Computed values

Bi2O2Te0.125Se0.875 [I4/mmm, #139], random-alloy phase / DFT-HSE06 / calculated bowing parameter b of the energy gap 0.41 eV
(LuxHo1−x)2Ge2O7 (x = 0.75) [P4_12_12, #92], random-alloy phase / DFT-HSE06 (remark: 4f levels left out) / calculated bowing parameter b of the energy gap 0.01 eV